Computed values

Compound, Symmetry, Case, Method, Remark, Result
Lu2Ti4O11, C2/c, "titanium self-interstitial, Δμ at the growth limit of lowest defect ΔHf", r²SCAN with HSE06 band edges, further charges may be stable, formation energy at the VBM for charge state -2 11.86 eV
Cu2MgSiS4, I-42m, "Al on Mg's site, in the growth that favours it most", r²SCAN with HSE06 band edges, further charges may be stable, formation energy at the VBM for charge state +1 -0.17 eV; formation energy at the VBM for charge state -1 5.12 eV